Computed values

At the DD-RSH-CAM level, RbHS (P2₁/m, monoclinic) (lattice fixed to that of KHS) shows a calculated minimum direct band gap of 6.094 eV.
According to MS-B86bl, anti-CdI2-type Ti₂O has a mean density of states in a window of roughly ±0.2 eV centred on EF of 0.334 states/eV per atom and an average band velocity magnitude at EF of 4.223 10⁵ m/s.